[DFT (r2SCAN)] Fe6ZnGa2 [Fmmm]: conventional cell volume (Z = 4) = 445.0 Å³, volume per atom = 12.36 Å³
[BEEF-vdW] MoTiS₃Se [R3m, No. 160]: unit-cell volume (hexagonal axes, Z = 3) = 373.8 Å³, volume per atom = 20.76 Å³
[DFT (r2SCAN)] In₄Ni₇Ge₃ [P6/m, No. 175]: cell volume V (Z = 3) = 663.2 Å³, volume per atom = 15.79 Å³
[DFT (r2SCAN)] Sc₅AsSe₄ [R3̄m, No. 166]: unit cell volume (hexagonal axes) = 612.3 Å³, number of atoms in the cell = 30
[DFT-PBEsol] D022 TaAl3 [I4/mmm]: conventional cell volume = 124.8 Å³, number of formula units Z = 2
[DFT-PBE] CuK₂Sb [Cmcm, No. 63]: volume of the conventional unit cell (Z = 4) = 532.0 Å³
[DFT (LDA)] SnGeN₂ [P6̄m2, No. 187]: unit-cell volume = 59.11 Å³, number of formula units Z = 1
[r²SCAN+U] Fe₆OF₁₁ [Amm2, No. 38]: volume of the conventional unit cell = 431.3 Å³, number of atoms in the cell = 36, volume per atom = 11.98 Å³